Computed values

CaB2 (P6/mmm) was studied in r2SCAN+rVV10, where its volume of the unit cell equals 36.36 Å³, its number of atoms in the cell equals 3 and its volume per atom equals 12.12 Å³.
Cs2CdS2O6 (R-3m) was studied in SevenNet-l3i5+D3(BJ) (machine-learned potential), where its conventional cell volume (hexagonal axes) equals 595.6 Å³ and its number of atoms in the cell equals 33.
Mo3Hg2I7Br (#2) was studied in r2SCAN+rVV10, where its conventional cell volume (26 atoms) equals 854.1 Å³.
Within r2SCAN, Au3TeSe3Br (R3m) is found to have a volume of the conventional unit cell (hexagonal axes, 24 atoms) of 680.2 Å³.
Within PBE, AgCuO (#67) is found to have a cell volume of 189.7 Å³ and a number of formula units Z of 4.
Within PET-OMat-S (machine-learned potential), Rb2CAs2 (#12) is found to have a volume of the unit cell (Z = 2) of 371.7 Å³.
GeSb2Te4 (R3m) was studied in r2SCAN+rVV10, where its cell volume (hexagonal axes, Z = 3) equals 656.5 Å³ and its volume per atom equals 31.26 Å³.
silver gallium ditelluride (#39) was studied in PET-OMat-S (machine-learned potential), where its conventional cell volume equals 1022 Å³ and its number of formula units Z equals 8.